formula & symmetry & system & method & result \\
\hline
NbSe2Cl2 & C2/m & gap: HSE06, wavelength: 589, thickness: 500 & r2SCAN with independent particles and HSE06's gap, at long wavelengths & static refractive index in the independent-particle approximation 2.49; independent-particle birefringence Δn in the long-wavelength limit 0.221 \\
SnSSe & P6$_{3}$mc & sheet, 4 layers & PET-MAD-S 1.6+D3(BJ) (machine-learned potential) & energy of cleavage 0.32 J/m2 \\
beta-cryolite (sodium hexafluoroaluminate) & Immm & - & HSE06 & calculated E$_{g}$^dir 8.32 eV \\
CuCrTiS$_{4}$ & Imma & - & PBEsol & calculated band-gap energy 0.00 eV \\